Calculated properties

Calculations on the point defect V_Cu (q = 0) in TiCuSi (Pnma, orthorhombic) (Cu-rich conditions) with DFT (r2SCAN) yield a defect formation energy (no ionic relaxation) of 1.54 eV and a Δμ_tot of 0.0 μB.
With hybrid DFT (HSE06), we obtain for the point defect Ni_Zr in Zr3SiO8 (I-42m, tetragonal) (Wyckoff 4d, x = 0, y = 0.5, z = 0.25) (remark: further charges may be stable) a (1−/2+) thermodynamic transition level above the valence band edge of 0.49 eV, a (1−/2+) thermodynamic transition level below the conduction band edge of 5.16 eV, a (2−/1−) thermodynamic transition level above the valence band edge of 1.61 eV, a (2−/1−) thermodynamic transition level below the conduction band edge of 4.05 eV, a (3−/2−) thermodynamic transition level above the valence band edge of 5.55 eV and a (3−/2−) thermodynamic transition level below the conduction band edge of 0.11 eV.
With hybrid DFT (HSE06), we obtain for the (100) face of Co4PtNi8 (C2/m, monoclinic) (t_film = 7.8 Å) an average DOS within approximately ±0.2 eV of the Fermi level of 0.201 states/eV per atom, a spin polarisation in the vicinity of the Fermi level of 10.98 % and a largest single-site spin moment (m_max) of 2.282 μB.
With r²SCAN with HSE06 band edges, we obtain for interstitial O in LuY3O6 (C2) a no-phonon line energy for electron trapping by the defect in charge state 0 of 3.48 eV.
With r²SCAN+rVV10 with HSE06 band edges, we obtain for the point defect Se_Te in Cs2Te2 (Pbam, orthorhombic) a ZPL (h⁺ capture at q = -1) of 1.54 eV and a classical hole capture barrier from the configuration coordinate diagram (initial charge -1) of 0.05 eV.
With DFT (r2SCAN), we obtain for Ca2Pd4AuAs3 (P-4m2, tetragonal) a formation energy from the elements of -0.7 eV per atom.
With DFT (r2SCAN), we obtain for Ba3Cu (P4/mmm, tetragonal) an ε′(633 nm) of -4.1 and a dielectric loss factor ε″ at 633 nm wavelength of 11.
Calculations on Ti3CrMn4 (P4/mmm, tetragonal) with DFT (r2SCAN) yield a minimum Ti–Mn interatomic distance of 2.58 Å and a minimum Cr–Mn interatomic distance of 2.60 Å.
Calculations on In6P3SbAs2 (Cm, monoclinic) with MACE-MPA-0 (machine-learned potential) yield a minimum optical phonon frequency ω_min at the Γ point (imaginary modes negative) of 42.16 1/cm.
With DFT (PBEsol), we obtain for WGe5C6 (C222, orthorhombic) (cell parameters taken from WSi5C6) a minimum optical phonon frequency ω_min at the Γ point (imaginary modes negative) of 121.8 1/cm.
Calculations on Pt4Cu5Al (P-1, triclinic) with DFT (r2SCAN) yield a C11 of 315 GPa, a C12 of 139 GPa, a C13 of 158 GPa, a C22 of 308 GPa, a C23 of 155 GPa and a C33 of 308 GPa.
With DFT (r2SCAN), we obtain for MgSc2N (P63/mmc, hexagonal) (+1.5% isotropic strain within the (0001) plane) an average DOS within approximately ±0.2 eV of the Fermi level of 0.956 states/eV per atom, an E(ε) − E(0) of 5.273 meV/atom and a mean in-plane normal stress in the tension-positive convention of 3.227 GPa.
Calculations on GaAl2As2Sb (Imm2, orthorhombic) (+2.4% isotropic strain within the (010) plane) with BEEF-vdW yield an E(ε) − E(0) of 11.15 meV/atom and a mean in-plane normal stress in the tension-positive convention of 2.826 GPa.
With hybrid DFT (HSE06), we obtain for the point defect V_Mg in ordered MgSe0.5S0.5 (P3m1, trigonal) (1a (0, 0, 0)) a (2−/1−) thermodynamic transition level above the valence band edge of 1.52 eV and a (2−/1−) thermodynamic transition level below the conduction band edge of 2.33 eV.
Calculations on UB2C (R-3m, rhombohedral) with DFT (r2SCAN) (remark: metallic, and in good metals electrons carry most of the heat) yield a Pugh's ratio B/G of 1.25, a longitudinal wave speed cL of 6.09 km/s, a transverse speed of sound of 3.79 km/s, an average speed of sound of 4.18 km/s, a characteristic Debye temperature Θ of 554 K and a theoretical minimum κL of 1.5 W m⁻¹ K⁻¹.
Calculations on AlNb2W3 (P4/mmm) with hybrid DFT (HSE06) yield a C33 of 436.6 GPa, a C44 of 73.75 GPa, a ν (Hill average) of 0.326, a longitudinal wave velocity of the polycrystalline aggregate of 5.253 km/s, a speed of sound (shear waves, polycrystal) of 2.668 km/s and a Debye temperature derived from elastic moduli of 351.1 K.